Formula & Symmetry & Method & Elastic constant (C16) [GPa] \\
\hline
tetragonal Al1 In1 Te4 Zn1 & I$\bar{4}$ & r2SCAN+rVV10 and r2SCAN & 0.4 \\